Computed values

La2Pd5Zn4 (Fmmm) | DFT (r2SCAN) | bulk modulus 104 GPa